Calculated properties

DFT (r2SCAN) run on TaW2Mo (space group F-43m) finished: mean density of states in a window of roughly ±0.2 eV centred on E_F = 0.401 states/eV per atom, mean Fermi velocity ⟨v_F⟩ = 7.593 10⁵ m/s, isotropically averaged Drude plasma energy = 7.125 eV, (ρλ)_avg over directions = 8.933 10⁻¹⁶ Ω m²